Calculated properties

| formula | space group | system | method | remark | result |
|---|---|---|---|---|---|
| SrCaAu6 | Pm-3 | - | r2SCAN meta-GGA | - | volume-normalised absorption cross-section of a small spherical particle in water over 400–700 nm 19 μm²/μm³; volume-normalised absorption cross-section of a small spherical particle in water over 700–1350 nm 9.1 μm²/μm³ |
| tetragonal HfTi2AlC | P4/mmm, #123 | - | r2SCAN meta-GGA | - | interband contribution to ε2 at 0.5 eV 21; interband contribution to ε2 at 0.75 eV 19; interband contribution to ε2 at 1 eV 18; interband contribution to ε2 at 1.25 eV 16; interband contribution to ε2 at 1.5 eV 13; interband contribution to ε2 at 2 eV 20 |
| rhombohedral Mg2InNpO6 | R3, #146 | - | r2SCAN meta-GGA | - | hull distance 67 meV/atom; cohesive energy 5.47 eV atom⁻¹; ρ 6.81 g/cc; formation energy with SOC -2.745 eV atom⁻¹ |
| orthorhombic Hf3IrC | Cmcm, #63 | - | r2SCAN meta-GGA | - | (ρλ)_max (worst transport axis) 31.4 ×10⁻¹⁶ Ω m² |
| Te4O4Se3S | Cm | - | r2SCAN+D3(BJ) | - | formation enthalpy -0.48 eV atom⁻¹ |
| Sr2Au2Bi | - | (110) surface slab, ~14 Å thick, indexed on the ordered crystal's axes, outermost Sr replaced by Ba | r2SCAN meta-GGA | doubtful | work function 1.86 eV |
| tetragonal Heusler Rh2FeSn | - | - | r2SCAN meta-GGA | - | principal EFG component Vzz at the Rh site 1.72 ×10²¹ V/m²; Rh-site field-gradient asymmetry parameter 0.02; principal EFG component Vzz at the Fe site -1.27 ×10²¹ V/m²; Fe-site field-gradient asymmetry parameter 0.01; principal EFG component Vzz at the Sn site -2.81 ×10²¹ V/m²; Sn-site field-gradient asymmetry parameter 0.02 |
| Er2TeS2 | Immm | (011) surface | r2SCAN+rVV10 | - | specific surface energy 0.55 J/m² |